Calculated properties

strontium hydride (Fm-3m), temperature: 300, carriers: holes, doping: 19; r2SCAN's bands with HSE06's correction to the gap (without spin-orbit coupling); calculated band gap of the band structure used: 1.77 eV